Calculated properties

We ran DFT (r2SCAN) on cubic monocalcium silicate perovskite and found that its n-type DOS effective mass is 0.39 m_0, its effective DOS Nc (T = 300 K) is 6.1e+18 cm^-3, its spacing of the two lowest CBs is 0.76 eV, its valence-band hole effective mass is 1.5 m_0, its mh* (DOS) is 3.9 m_0 and its effective density of states in the valence band at 300 K is 2e+20 cm^-3. We ran r2SCAN+U on Cu2NiSnO4 (space group P2/m) and found that its n-type DOS effective mass is 0.58 m_0, its effective DOS Nc (T = 300 K) is 1.1e+19 cm^-3, its spacing of the two lowest conduction bands in the spin channel of the CBM is 1.49 eV, its valence-band hole effective mass is 2.1 m_0, its mh* (DOS) is 2.9 m_0 and its effective density of states in the valence band at 300 K is 1.2e+20 cm^-3. When Ba2P7I (space group P21/m) is calculated with r2SCAN+rVV10, the n-type DOS effective mass is 1.6 m_0, the effective DOS Nc (T = 300 K) is 5.1e+19 cm^-3, the spacing of the two lowest CBs is 0.00 eV, the valence-band hole effective mass is 0.80 m_0, the mh* (DOS) is 2.3 m_0 and the effective density of states in the valence band at 300 K is 8.9e+19 cm^-3. When Ba3Cu2Fe2O5Se2 (space group I4/mmm) is calculated with DFT (r2SCAN), the n-type DOS effective mass is 19 m_0, the effective DOS Nc (T = 300 K) is 2.1e+21 cm^-3, the spacing of the two lowest conduction bands in the spin channel of the CBM is 0.00 eV, the valence-band hole effective mass is 1.0 m_0, the mh* (DOS) is 3.0 m_0 and the effective density of states in the valence band at 300 K is 1.3e+20 cm^-3.